Crystal & Symmetry & Theory & Directional harmonic mean hole mass ⟨1/m$_{h}$*⟩⁻¹ [m_0] \\
\hline
Bi$_{2}$Si$_{3}$S$_{9}$ & P6$_{3}$/m, no. 176 & r²SCAN+D3(BJ) & 3.049 \\
TlHF$_{2}$ & R$\bar{3}$m, no. 166 & GLLB-SC & 3.902 \\